BaIrGa4 (space group Pmma) by r²SCAN => Fermi-level density of states 0.33 per eV per atom
HfZnAl (space group Imma) by r²SCAN => volume per atom 16.5 A^3/atom
LaPt3Sb(100) surface (space group I4mm), 6.2 Å film by r2SCAN+D3(BJ) => surface formation energy 1.40 J/m^2
GaSBr (space group Pca21) by r2SCAN+rVV10 => formation energy -0.88 eV per atom